Computed values

[r2SCAN+rVV10] YbInBr3 (space group Cmcm): cell volume = 628.2 Å³, number of atoms in the cell = 20
[PBE] CsCl-type MgRh (space group Pm-3m): cell volume (2 atoms) = 30.42 Å³
[EAM (force field)] Co3Pt4Cu5 (space group P3m1): cell volume (12 atoms) = 153.0 Å³, volume per atom = 12.75 Å³
[r2SCAN+rVV10] CoZnPF (space group I4/mmm): cell volume = 206.9 Å³, number of atoms in the cell = 16, volume per atom = 12.93 Å³
[PBEsol] WTi (space group P42/mmc): cell volume (8 atoms) = 127.7 Å³
[r2SCAN] Si2O(SO4)3 (space group P63/m): cell volume = 560.5 Å³, number of formula units Z = 2
[PBEsol] LiZn7V7O24(SO4) (space group P1): cell volume (Z = 1) = 528.4 Å³
[r2SCAN] MoCu (space group Amm2): cell volume (Z = 8) = 220.0 Å³